Computed values

Compound & Symmetry & System & Method & Remark & Calculated optical bandgap [eV] & experiment \\
\hline
LiYF4 & I41/a & on the r2SCAN structure & G0W0 and the Bethe-Salpeter equation, for the lowest exciton, which may be dark or indirect & - & 10.69 & band gap = 10.3 eV (scheelite, single crystal) \\
Rb3Nb2AsSe11 & Cc, no. 9 & structure from r2SCAN with the rVV10 vdW correction & r2SCAN+rVV10 with independent particles and HSE06's gap, where absorption reaches 1 per μm & by direct transitions alone, 0.07 eV above the indirect gap & 2.02 & - \\
corundum-type rhodium(III) oxide & - & structure from r2SCAN relaxation & r2SCAN with independent particles and HSE06's gap, where absorption reaches 1 per μm & by direct transitions alone, 0.18 eV above the indirect gap & 2.71 & band gap = 1.4 eV (I) \\